Simulation summary

According to r2SCAN, monoclinic Mg4MnSe5 [C2/m] has a magnetization M of 0.00 μB/atom. According to r2SCAN, orthorhombic ReRu2IrSi6 [Pbcn] has a magnetization M of 0.00 μB/atom. According to r2SCAN, monoclinic La3Ce2PuN6 [C2/m] has a magnetization M of 0.48 μB/atom. According to r²SCAN+rVV10, monoclinic PaOBr3 [C2/m] has a magnetization M of 0.00 μB/atom. According to r²SCAN+rVV10, monoclinic CsSbS2 [P2_1/c] has a magnetization M of 0.00 μB/atom. At the PBEsol level, Sr2HfNiO6 [P4/mmm] (-2.25% biaxial strain in the (110) plane, other dimensions held) shows a magnetization M of 0.00 μB/atom. At the r2SCAN level, orthorhombic CaGaAs [Pnma] shows a magnetization M of 0.00 μB/atom. At the HSE06 level, L12 TaRh3 shows a magnetization M of 0.00 μB/atom. According to vdW-DF-cx, cubic Fe3Al [Fm-3m] has a magnetization M of 1.47 μB/atom. Experimentally, it has a saturation moment per atom of 1.3 μB. According to r2SCAN, triclinic PtGaF6 [P-1] has a magnetization M of 0.00 μB/atom. According to r²SCAN+rVV10, orthorhombic K16Sr2Mg9NF35 [Imm2] has a magnetization M of 0.00 μB/atom. At the r2SCAN level, tetragonal ScZrInGa [P4mm] shows a magnetization M of 0.15 μB/atom.